Zn3Ga3Sn (space group P63/mmc, No. 194) by r2SCAN -> tin 5s occupation number per atom 1.8, Sn 5s-band center vs. EF (occupied states) -7.11 eV, tin 5p occupation number per atom 3.1, Sn 5p-band center vs. EF (occupied states) -3.33 eV
Ca4ZnFe3Si8O24 (space group P2, No. 3) by r2SCAN+U -> oxygen 2p occupation number per atom 5.2, occupied O 2p band center relative to the valence band maximum -5.09 eV